First-principles data

Formula, Symmetry, Method, Volume of the conventional unit cell [Å³], Number of atoms in the cell, Volume per atom [Å³]
niobium phosphide, P-6m2, r2SCAN, 32.04, 2, 16.02